First-principles data

We ran r2SCAN+rVV10 with HSE06 band edges on Al vacancy in AuAlSe2 (space group Ibam) and found that its free-to-bound emission linewidth at 300 K (electron capture in charge state -2) is 0.29 eV.